crystal & space group & system & method & linear specific heat coefficient γ [mJ/(mol K²)] \\
\hline
Co2Al3(001) surface & I4/mmm & 14.1 Å slab & PBEsol+DMFT & 21.685 \\